DFT results

[GGA-PBEsol] MgSe2Zn (R3m, rhombohedral): hole mass (harmonic mean over directions) = 0.298 m_e, shear modulus (Hill average) = 19.94 GPa, Young's modulus (Hill average) = 53.40 GPa, elastic constant C11 = 87.77 GPa, elastic constant C12 = 40.85 GPa
[PBE+U] Cs2LiO4V (Cmc21, orthorhombic), biaxial ε∥ = -2%, (001) plane (remark: doubtful): hole mass (harmonic mean over directions) = 3.711 m_e
[TPSS] InN3Sc2 (I4/mmm, tetragonal) (remark: doubtful): hole mass (harmonic mean over directions) = 0.487 m_e
[PBE+D3(BJ)] AlAsB2P2 (I-4m2, tetragonal): hole mass (harmonic mean over directions) = 0.291 m_e
[GGA-PBE] Cu2ICl (P-4m2): hole mass (harmonic mean over directions) = 0.588 m_e
[r2SCAN+rVV10] Li8Se3S (Pm-3m): hole mass (harmonic mean over directions) = 0.632 m_e
[PBE+D2] ScAl2N3 (P3m1), +3% uniaxial strain along [0001] (remark: doubtful): hole mass (harmonic mean over directions) = 1.014 m_e
[DFT-LDA] magnesium germanium nitride (R3m, rhombohedral) (remark: doubtful: the gap is so narrow that the bands may be inverted): hole mass (harmonic mean over directions) = 0.381 m_e
[GGA-PBEsol] AlO4ScZn (R3m, rhombohedral), ε_biax = -3.6% in the (0001) plane, all other strains zero (remark: doubtful): hole mass (harmonic mean over directions) = 1.817 m_e, energy relative to the unstrained cell = 40.43 meV/atom
[GLLB-SC] hexagonal zinc telluride (P63mc, hexagonal), P = 4.5 GPa: hole mass (harmonic mean over directions) = 0.282 m_e [measured: ZnTe (zincblende, F-43m) at ambient pressure: hole mass = 0.65 m_e (300 K)]
[mBJ] Al4As5Ga (Cm, monoclinic), uniaxially strained by -2% along [001]: hole mass (harmonic mean over directions) = 0.300 m_e
[GGA-PBE] InAlN2 (Pmc21): hole mass (harmonic mean over directions) = 0.518 m_e
[r²SCAN] BaTeF6 (Fdd2), +2% uniaxial strain along [010] (remark: doubtful): hole mass (harmonic mean over directions) = 4.774 m_e
[PBE+D3(BJ)] brucite-type CdH2O2, biaxial ε∥ = -0.8%, (0001) plane: hole mass (harmonic mean over directions) = 1.160 m_e, shear modulus (Hill average) = 23.04 GPa, Young's modulus (Hill average) = 59.81 GPa, elastic constant C11 = 110.3 GPa, elastic constant C12 = 55.53 GPa
[GGA-PBEsol] defect chalcopyrite zinc aluminum selenide (remark: doubtful): hole mass (harmonic mean over directions) = 0.410 m_e
[GGA-PBE] HfZrSi2O8 (I-4m2), -4.5% biaxial strain in the (110) plane, other dimensions held: hole mass (harmonic mean over directions) = 2.191 m_e